DFT results

Q: What does r²SCAN+U give for cubic Fr2NaPuI6 (Fm-3m)?
A: The other spins edge below the valence band top is 0.25 eV and the other spins edge above the conduction band bottom is 1.76 eV.

Q: What does r²SCAN+rVV10 give for orthorhombic UICl2 (Cmcm)?
A: The other spins edge below the valence band top is 1.82 eV and the other spins edge above the conduction band bottom is 0.48 eV.